* Mg-Ni-Zn compound Mg2Ni2Zn (space group Immm): r2SCAN electronic DOS at the Fermi energy 0.43 per eV per atom
* ordered Au7Sn0.5Ge0.5 (space group Amm2): r2SCAN electronic DOS at the Fermi energy 0.27 per eV per atom
* barium manganese gallium telluride (Ba2MnGaTe5) (space group Cmc21): r2SCAN+rVV10 electronic DOS at the Fermi energy 0.21 per eV per atom
* ScIr5P (space group P4/mmm): r2SCAN electronic DOS at the Fermi energy 0.68 per eV per atom
* Cu-Zn-Al compound Cu8ZnAl4 (space group Pmm2): r2SCAN electronic DOS at the Fermi energy 0.23 per eV per atom
* Mo-Al compound MoAl5 (space group P321): r2SCAN electronic DOS at the Fermi energy 0.21 per eV per atom
* Cu-Zn-Sn compound Cu6ZnSn (space group P-6m2): r2SCAN electronic DOS at the Fermi energy 0.31 per eV per atom
* La-Y-Ni compound LaYNi (space group P21/m): r2SCAN electronic DOS at the Fermi energy 0.82 per eV per atom
* SrBi(BO3)2 (space group C2/c): r2SCAN electronic DOS at the Fermi energy 0.28 per eV per atom
* Y-Mg-Sn compound Y4Mg5Sn6 (space group Cmc21): r2SCAN electronic DOS at the Fermi energy 0.10 per eV per atom
* lanthanum ruthenium silicide (La2Ru3Si5) (space group Ibam): r2SCAN electronic DOS at the Fermi energy 0.26 per eV per atom
* Y-Rh-Au-In compound Y3RhAu2In3 (space group P-62m): r2SCAN electronic DOS at the Fermi energy 0.54 per eV per atom
* Co-Ni-Sn compound CoNiSn6 (space group C2/m): r2SCAN electronic DOS at the Fermi energy 0.33 per eV per atom
* Y-Rh-Ga-Bi compound Y2Rh5Ga2Bi (space group P4/mbm): r2SCAN electronic DOS at the Fermi energy 0.24 per eV per atom
* V-Pd-Au compound VPd12Au3 (space group P4/mmm): r2SCAN electronic DOS at the Fermi energy 1.16 per eV per atom
* europium ruthenium osmium phosphide (EuRuOsP2) (space group I-4m2): r2SCAN electronic DOS at the Fermi energy 0.45 per eV per atom
* Ti-Rh-Pt-Cu compound TiRhPtCu (space group Pmmm): r2SCAN electronic DOS at the Fermi energy 0.17 per eV per atom
* Sc-Ga compound ScGa (space group Pm-3m): r2SCAN electronic DOS at the Fermi energy 0.39 per eV per atom
* magnesium nickel phosphide (Mg2Ni5P3) (space group Cmc21): r2SCAN electronic DOS at the Fermi energy 0.51 per eV per atom
* Sr-Ag-In compound Sr3AgIn (space group Cmcm): r2SCAN electronic DOS at the Fermi energy 0.75 per eV per atom
* lanthanum rhodium copper phosphide (La2Rh3CuP4) (space group P-4m2): r2SCAN electronic DOS at the Fermi energy 0.42 per eV per atom
* Nb-V-Co compound NbVCo (space group Imma): r2SCAN electronic DOS at the Fermi energy 0.96 per eV per atom
* manganese chromium vanadium sulfide (MnCrVS4) (space group Cm): r2SCAN electronic DOS at the Fermi energy 0.081 per eV per atom
* Ru-Zn compound RuZn4 (space group I4/m): r2SCAN electronic DOS at the Fermi energy 0.27 per eV per atom
* Na3Np2HfS6 (space group C2/m): r2SCAN electronic DOS at the Fermi energy 0.31 per eV per atom
* manganese platinum antimonide (MnPt3Sb8) (space group R-3): r2SCAN electronic DOS at the Fermi energy 0.17 per eV per atom
* neodymium iridium phosphide (NdIrP) (space group I41md): r2SCAN electronic DOS at the Fermi energy 0.55 per eV per atom
* rhodium zinc boride (Rh2ZnB2) (space group I4/mmm): r2SCAN electronic DOS at the Fermi energy 0.23 per eV per atom
* La-Ru compound La4Ru (space group I41/amd): r2SCAN electronic DOS at the Fermi energy 1.03 per eV per atom
* Sc2InGa2 (space group P4/mbm): r2SCAN electronic DOS at the Fermi energy 0.55 per eV per atom
* Mg-Ag compound MgAg5 (space group P-62m): r2SCAN electronic DOS at the Fermi energy 0.27 per eV per atom
* Zr10VBi5 (space group I422): r2SCAN electronic DOS at the Fermi energy 0.60 per eV per atom